Simulation summary

Ge on B's site in CoBO3 in R-3c (in equilibrium with the phases into which the crystal would decompose) was studied in r2SCAN with HSE06 band edges, where its formation energy for EF in the middle of the band gap equals 1.98 eV.
Within r2SCAN+rVV10 with HSE06 band edges, C on P's site in K2Mg2AsP in P4mm (in the growth that favours it most) is found to have a formation energy for EF in the middle of the band gap of 2.35 eV.